Compound; Space group; System; Theory; Remark; Result
Ba2MgBi2; Cmc21; Ba vacancy, site 4a at 0 0.03 0, in the growth that favours it most; r2SCAN+rVV10 with HSE06 band edges; further charges may be stable; defect formation energy ΔHD,q (q = -2, EF = EV) 2.63 eV
monoclinic ZnSiO3 pyroxene; -; interstitial hydrogen atom (H_i), in the growth that favours it most; r2SCAN with HSE06 band edges; -; "defect formation energy ΔHD,q (q = +1, EF = EV) -2.07 eV; defect formation energy ΔHD,q (q = -1, EF = EV) 6.64 eV"
La2SiO5; P21/c; interstitial La, in the growth that favours it most; r2SCAN with HSE06 band edges; -; "defect formation energy ΔHD,q (q = +3, EF = EV) -7.75 eV; defect formation energy ΔHD,q (q = +2, EF = EV) -3.38 eV; defect formation energy ΔHD,q (q = +1, EF = EV) 1.23 eV; defect formation energy ΔHD,q (q = 0, EF = EV) 6.37 eV; defect formation energy ΔHD,q (q = -1, EF = EV) 11.93 eV; defect formation energy ΔHD,q (q = -2, EF = EV) 17.18 eV"
BiZn2VO6; No. 2; bismuth vacancy (Vac_Bi), in the growth that favours it most; r2SCAN with HSE06 band edges; -; "defect formation energy ΔHD,q (q = +1, EF = EV) 2.99 eV; defect formation energy ΔHD,q (q = 0, EF = EV) 4.39 eV; defect formation energy ΔHD,q (q = -1, EF = EV) 6.11 eV; defect formation energy ΔHD,q (q = -2, EF = EV) 7.36 eV; defect formation energy ΔHD,q (q = -3, EF = EV) 9.41 eV"
Cu2CdGeTe2S2; No. 5; indium-on-cadmium substitution (InCd), in the growth that favours it most; r2SCAN with HSE06 band edges; -; "defect formation energy ΔHD,q (q = +1, EF = EV) -0.20 eV; defect formation energy ΔHD,q (q = 0, EF = EV) 0.83 eV; defect formation energy ΔHD,q (q = -1, EF = EV) 2.32 eV"
BaZrO3; No. 140; nitrogen-on-oxygen substitution (NO), site 4a at 0 0 0.25, in the growth that favours it most; r2SCAN with HSE06 band edges; -; "defect formation energy ΔHD,q (q = +3, EF = EV) -2.23 eV; defect formation energy ΔHD,q (q = 0, EF = EV) 1.89 eV; defect formation energy ΔHD,q (q = -1, EF = EV) 3.78 eV"
2H-MoTe2; No. 194; iodine-on-tellurium substitution (ITe), in the growth that favours it most; r2SCAN+rVV10 with HSE06 band edges; -; "defect formation energy ΔHD,q (q = +1, EF = EV) 0.94 eV; defect formation energy ΔHD,q (q = 0, EF = EV) 1.90 eV; defect formation energy ΔHD,q (q = -1, EF = EV) 3.48 eV"
AuGaS2; No. 9; interstitial hydrogen atom (H_i), in the growth that favours it most; r2SCAN with HSE06 band edges; further charges may be stable; "defect formation energy ΔHD,q (q = +1, EF = EV) 0.64 eV; defect formation energy ΔHD,q (q = 0, EF = EV) 2.05 eV; defect formation energy ΔHD,q (q = -1, EF = EV) 3.35 eV"
BaMg5As4; No. 164; magnesium interstitial (Mg_i), in the growth that favours it most; r2SCAN with HSE06 band edges; further charges may be stable; "defect formation energy ΔHD,q (q = +2, EF = EV) -0.85 eV; defect formation energy ΔHD,q (q = +1, EF = EV) 0.47 eV; defect formation energy ΔHD,q (q = 0, EF = EV) 1.83 eV"
TiSn3O8; No. 71; tin on the titanium site (SnTi), in the growth that favours it most; r2SCAN with HSE06 band edges; Its formation energy is below zero at every Fermi level, so either the crystal takes up this defect in bulk, or a competing phase that would limit it isn't listed; defect formation energy ΔHD,q (q = 0, EF = EV) -0.29 eV
CuScHfSe4; No. 74; scandium vacancy (VSc), in the growth that favours it most; r2SCAN with HSE06 band edges; further charges may be stable; defect formation energy ΔHD,q (q = -3, EF = EV) 2.83 eV
Aurivillius-phase CaBi2Ta2O9; No. 36; dysprosium-on-calcium substitution (DyCa), in the growth that favours it most; r2SCAN with HSE06 band edges; further charges may be stable; defect formation energy ΔHD,q (q = +1, EF = EV) -2.62 eV
Cu2InAlTe4; No. 82; magnesium-on-indium substitution (MgIn), in the growth that favours it most; r2SCAN+rVV10 with HSE06 band edges; -; "defect formation energy ΔHD,q (q = 0, EF = EV) 0.62 eV; defect formation energy ΔHD,q (q = -1, EF = EV) 0.67 eV"
Hg3CdS4; No. 31; cadmium on the mercury site (CdHg), site 2a at 0 0.17 0, in the growth that favours it most; r2SCAN+rVV10 with HSE06 band edges; -; "defect formation energy ΔHD,q (q = +2, EF = EV) 0.65 eV; defect formation energy ΔHD,q (q = 0, EF = EV) -0.09 eV"
SbPS4; No. 2; fluorine-on-sulfur substitution (FS), site 2i at 0.24 0.63 0.66, in the growth that favours it most; r2SCAN+rVV10 with HSE06 band edges; -; "defect formation energy ΔHD,q (q = +1, EF = EV) -0.65 eV; defect formation energy ΔHD,q (q = 0, EF = EV) 1.27 eV; defect formation energy ΔHD,q (q = -1, EF = EV) 2.54 eV"
SrTiSiO5; No. 15; lanthanum-on-strontium substitution (LaSr), in the growth that favours it most; r2SCAN with HSE06 band edges; further charges may be stable; defect formation energy ΔHD,q (q = +1, EF = EV) -4.07 eV
LaBiO4; No. 15; lanthanum on the bismuth site (LaBi), in equilibrium with the phases into which the crystal would decompose; r2SCAN with HSE06 band edges; -; "defect formation energy ΔHD,q (q = +2, EF = EV) -0.04 eV; defect formation energy ΔHD,q (q = +1, EF = EV) 1.01 eV; defect formation energy ΔHD,q (q = -1, EF = EV) 3.85 eV; defect formation energy ΔHD,q (q = -2, EF = EV) 5.24 eV"
O1-NiO2; -; nitrogen-on-oxygen substitution (NO), in equilibrium with the phases into which the crystal would decompose; r2SCAN+rVV10 with HSE06 band edges; -; "defect formation energy ΔHD,q (q = +1, EF = EV) 3.86 eV; defect formation energy ΔHD,q (q = 0, EF = EV) 4.53 eV; defect formation energy ΔHD,q (q = -1, EF = EV) 6.19 eV"
TbTaO4; No. 15; tantalum on the terbium site (TaTb), in the growth that favours it most; r2SCAN with HSE06 band edges; further charges may be stable; "defect formation energy ΔHD,q (q = +2, EF = EV) -6.57 eV; defect formation energy ΔHD,q (q = +1, EF = EV) -2.62 eV; defect formation energy ΔHD,q (q = 0, EF = EV) 2.24 eV; defect formation energy ΔHD,q (q = -1, EF = EV) 7.42 eV"
ZrSi2O6; No. 15; chlorine-on-oxygen substitution (ClO), site 8f at 0.14 0.26 0.21, in the growth that favours it most; r2SCAN with HSE06 band edges; further charges may be stable; "defect formation energy ΔHD,q (q = +1, EF = EV) -2.87 eV; defect formation energy ΔHD,q (q = 0, EF = EV) 1.77 eV; defect formation energy ΔHD,q (q = -1, EF = EV) 7.89 eV"
MgCd3Se4; P-43m; Nd on Cd's site, in the growth that favours it most; r2SCAN+rVV10 with HSE06 band edges; -; "defect formation energy ΔHD,q (q = +1, EF = EV) -0.30 eV; defect formation energy ΔHD,q (q = 0, EF = EV) 1.71 eV"
HgZnS2; Cm; Hg vacancy, site 2a at 0 0 0, in the growth that favours it most; r2SCAN with HSE06 band edges; further charges may be stable; "defect formation energy ΔHD,q (q = +4, EF = EV) 0.88 eV; defect formation energy ΔHD,q (q = +2, EF = EV) 0.94 eV; defect formation energy ΔHD,q (q = 0, EF = EV) 1.82 eV; defect formation energy ΔHD,q (q = -2, EF = EV) 3.01 eV"
Rb2Li14Pb3O14; No. 71; rubidium vacancy (VRb), in the growth that favours it most; r2SCAN with HSE06 band edges; further charges may be stable; "defect formation energy ΔHD,q (q = 0, EF = EV) 1.57 eV; defect formation energy ΔHD,q (q = -1, EF = EV) 2.52 eV"
ScInTe3; No. 36; zirconium-on-scandium substitution (ZrSc), in the growth that favours it most; r2SCAN+rVV10 with HSE06 band edges; -; "defect formation energy ΔHD,q (q = +1, EF = EV) 0.09 eV; defect formation energy ΔHD,q (q = 0, EF = EV) 0.98 eV"